Simulation summary

## MnGe₂Te₄ [R3̄m]
r²SCAN results
cell volume V (hexagonal axes, 21 atoms): 588.4 Å³